Computed values

Q: What does r²SCAN+rVV10 give for fluorite-type NiSi₂ (111)/orthorhombic SrCaGe (100)?
A: The minimum interfacial distance is 2.61 Å and the interface dipole potential step ΔV is 2.52 eV.